Crystal	Symmetry	Functional	me* [m_0]
Rb3Ac3HfO8	R-3m	DFT (r2SCAN)	0.54
NaLiSn2Cl6	R3	DFT-LDA	1.18
Na₃Sr₃AsSb₂	P6̄2m	mBJ	0.37
Sb₂SSeI₂	Pm	rVV10	0.22
Na2TeO3	P21/c	DFT (r2SCAN)	1.20
CaMgS2O8	P-3m1	DFT (PBEsol)	0.65
Sn₂TeSe₂S₄	C2	MS0	0.55
Mg₃Hg₂S₃Te₂	I4̄m2	DFT (PBEsol)	0.09
ScIn₂AuO₆	P1̄	SOGGA11	1.12
C13H14BN3O	P1	r2SCAN+rVV10	3.20
Ag₂HgBr₄	I4̄2m	DFT (PBEsol)	0.23
Mg₂Pb₂SSe₃	P3m1	HISS	0.63